We ran r2SCAN+rVV10 on C10H7N3 in P-1 and found that its unit cell volume is 398.9 Å³ and its number of formula units Z is 2.
We ran rev-vdW-DF2 on chalcopyrite BeSnAs₂ and found that its unit cell volume (16 atoms) is 357.9 Å³.
We ran r2SCAN+rVV10 on K3ScCl6 in R-3 and found that its unit cell volume (hexagonal axes) is 1865 Å³ and its number of formula units Z is 6.
When Nb2O5 in Pmmn is calculated with optB88-vdW, the unit cell volume (14 atoms) is 198.2 Å³ and the volume per atom is 14.16 Å³.